DFT (r2SCAN) predicts that Nb4CoSi in P4/mcc has a unit cell volume (Z = 2) of 190.7 Å³.

OFR2 predicts that tetragonal LiPt5 in P4/mmm has a unit-cell volume (6 atoms) of 87.38 Å³ and a volume per atom of 14.56 Å³.

r²SCAN+rVV10 gives triclinic Pr2(C2O4)3·6H2O in P-1 a volume of the conventional unit cell (38 atoms) of 386.5 Å³.

SevenNet-0 (machine-learned potential) gives cubic Mo2TaNb in Fm-3m a unit-cell volume of 271.6 Å³ and a number of formula units Z of 4.

r²SCAN+rVV10 gives monoclinic ZrScPo2Te2 in P2/m a unit-cell volume of 381.1 Å³ and a number of atoms in the cell of 12.

DFT (PBEsol) predicts that rhombohedral ZrMgN2 in R-3m has a unit-cell volume (hexagonal axes, Z = 3) of 135.8 Å³ and a volume per atom of 11.32 Å³.

DFT (r2SCAN) gives monoclinic Zr4YN5 in C2/m a unit cell volume (20 atoms) of 249.6 Å³.

OFR2 gives trigonal Zn2MgS3 in P31m a unit-cell volume of 243.7 Å³, a number of atoms in the cell of 12 and a volume per atom of 20.31 Å³.

Stillinger-Weber (force field) predicts that CdZnSSe in P63mc has a conventional cell volume of 190.6 Å³, a number of formula units Z of 2 and a volume per atom of 23.82 Å³.

PET-OMAD-S (machine-learned potential) predicts that orthorhombic Cu2TlCsCl4 in I222 has a unit cell volume (Z = 2) of 471.5 Å³.

DFT (PBE) gives vacancy-ordered double perovskite cesium platinum iodide a unit cell volume (Z = 4) of 1501 Å³.

vdW-DF-cx gives cubic In2RhLi in Fm-3m a cell volume (Z = 4) of 273.2 Å³.

SevenNet-0 (machine-learned potential) gives HfMoSi2C4 in P3m1 a cell volume V of 99.56 Å³ and a number of formula units Z of 1.

DFT (PBEsol) gives rhombohedral Al4InN2As3 in R3m a volume of the unit cell (hexagonal axes) of 550.4 Å³ and a number of atoms in the cell of 30.

DFT-LDA predicts that Pb2CdNSb in P4/mmm has a unit cell volume of 112.7 Å³ and a number of atoms in the cell of 5.

PET-OMAD-S (machine-learned potential) predicts that alpha-zirconium monosilicide in Pnma has a cell volume of 138.3 Å³ and a number of atoms in the cell of 8.

mBEEF gives L12 Ir3Sc in Pm-3m a cell volume V (4 atoms) of 58.43 Å³.

MACE-MPA-0+D3(BJ) (machine-learned potential) predicts that monoclinic C4H9PO4Se in Pc has a volume of the conventional unit cell of 447.9 Å³ and a number of formula units Z of 2.

WC gives tetragonal Zn4CuBa5 in P4/mmm a volume of the conventional unit cell (Z = 1) of 293.7 Å³ and a volume per atom of 29.37 Å³.

DFT (PBEsol) gives tetragonal PdEuGe3 in I4mm a conventional cell volume (Z = 2) of 195.2 Å³ and a volume per atom of 19.52 Å³.

PET-OMAD-S (machine-learned potential) gives In2AlAsSb2 in F222 a unit cell volume (24 atoms) of 573.6 Å³ and a volume per atom of 23.90 Å³.

DFT (r2SCAN) predicts that orthorhombic SnPdTm in Pnma has a unit cell volume (12 atoms) of 256.2 Å³.

SevenNet-0 (machine-learned potential) gives Ge5S2Se3 in R-3m a cell volume V (hexagonal axes) of 659.8 Å³ and a number of atoms in the cell of 30.

DFT (PBEsol) gives orthorhombic Y4PSb3 in Cmmm a volume of the unit cell (16 atoms) of 430.0 Å³.

DFT (r2SCAN) predicts that monoclinic Au2Pd6Ti in C2/m has a volume of the unit cell of 277.4 Å³ and a number of formula units Z of 2.

DFT (PBE) gives Fe2Co2N in P4/mmm a conventional cell volume of 52.73 Å³ and a number of formula units Z of 1.

revPBE gives hexagonal tin selenide in P63/mmc a cell volume V (4 atoms) of 116.3 Å³ and a volume per atom of 29.08 Å³.

PET-OMAD-S (machine-learned potential) gives CsRbW4O12 in F-43m a volume of the unit cell of 1105 Å³ and a number of atoms in the cell of 72.

PET-MAD-S 1.6+D3(BJ) (machine-learned potential) gives rhombohedral Zn2Cd2S3Se in R3m a cell volume V (hexagonal axes) of 548.0 Å³ and a number of atoms in the cell of 24.

rSCAN gives cubic Al4PAs3 in P-43m a unit cell volume of 178.0 Å³ and a number of formula units Z of 1.

DFT (PBEsol) gives cubic CoInF4 in P-43m a cell volume (Z = 1) of 101.3 Å³ and a volume per atom of 16.89 Å³.

r²SCAN+rVV10 predicts that monoclinic Ca4SiI4 in C2/m has a volume of the unit cell of 624.8 Å³ and a number of atoms in the cell of 18.